Simulation summary

Formula  Space group  Case  Method  Remark  Result
a-HfO₂-Al₂O₃-Y₂O₃-La₂O₃ (molar ratio 67.5:13.2:9.9:9.3)  -  -  r2SCAN+rVV10  a learned potential made the glass; this method failed its lab check; its conductivities tend to be low  harmonic Allen-Feldman heat conductivity at room temperature 0.792 W m-1 K-1; 300 K thermal diffusivity 0.328 mm²/s
orthorhombic Pd₆Ag₅Te (palladium silver telluride)  No. 71  -  DFT-r2SCAN  -  ρλ along the worst axis 21.1 ×10⁻¹⁶ Ω m²
Gd2W2O9  P21/c  at 300 K  DFT-r2SCAN  -  phonon thermal conductivity 2.6 W m-1 K-1; phonon thermal conductivity of the isotopically pure crystal 2.7 W m-1 K-1; phonon thermal conductivity κph in grains of size 100 nm 2.1 W m-1 K-1; thermal diffusivity α (lattice only) 1.1 mm²/s; constant-volume volumetric heat capacity ρc_v 2.52 MJ/(m³ K); Cv-weighted anharmonic phonon linewidth as % of frequency 2.5
orthorhombic Y₂MoO₅ (yttrium molybdenum oxide)  No. 62  -  r2SCAN+U  -  energy above the convex hull 33 meV per atom; ρ_calc 6.46 g/cc
monoclinic K₂CaMgBr₆ (potassium calcium magnesium bromide)  No. 14  -  r2SCAN+rVV10  -  conduction-band effective mass 0.35 m₀
tetragonal Cr₄RuIr₃ intermetallic  No. 139  193Ir Mössbauer resonance  DFT-r2SCAN  -  mean isomer shift δ with respect to metallic iridium 1.27 mm/s
triclinic Mo₂O₂(PO₄)(P₂O₇)  No. 2  -  r2SCAN+U  -  Mo 4d electron count per atom (filled states) 3.4; occupied Mo 4d band center relative to the valence band maximum -5.36 eV; P 3p electron count per atom (filled states) 1.0; occupied P 3p band center relative to the valence band maximum -6.66 eV; O 2p electron count per atom (filled states) 4.9; occupied O 2p band center relative to the valence band maximum -4.26 eV
rhombohedral Ba₂IrSi (barium iridium silicide)  No. 160  -  r2SCAN+rVV10  -  Vzz at the Si nucleus 3.57 ×10²¹ V/m²; electric field gradient asymmetry η at the silicon nucleus 0.00
hexagonal Ba₃ScTe₅ (barium scandium telluride)  No. 193  -  HSE06 + SOC  -  Seebeck coefficient along a at zero doping and T = 300 K -45 uV/K; Seebeck coefficient along a at zero doping and T = 600 K -98 uV/K; Seebeck coefficient along a at zero doping and T = 900 K -111 uV/K; intrinsic Seebeck coefficient along the c axis at room temperature -1 uV/K; intrinsic Seebeck coefficient along the c axis at 600 K 1 uV/K; intrinsic Seebeck coefficient along the c axis at 900 K 3 uV/K
orthorhombic aluminum tetraoxycarbide (110)/rhombohedral zinc metatitanate (0001) junction  -  -  r2SCAN+rVV10  -  W_sep 1.35 J m⁻²; shortest interatomic distance across the interface 1.84 Å; dipole potential step across the interface 0.79 eV
monoclinic Cu₂Al₂Se₃S  No. 5  Se vacancy (V_Se), Wyck. 2a, frac. coords. 0 0.73 0  DD-RSH-CAM  -  (0/+2) CTL above the VBM 1.03 eV; (0/+2) CTL below the CBM 2.18 eV; (−1/0) CTL above the VBM 2.06 eV; (−1/0) CTL below the CBM 1.14 eV; (−2/−1) CTL above the VBM 2.72 eV; (−2/−1) CTL below the CBM 0.49 eV
triclinic ScPSe₂S₂(011) slab  No. 2  terminated by Se over S, P and Sc  r2SCAN+rVV10  -  surface energy σ 0.19 J m⁻²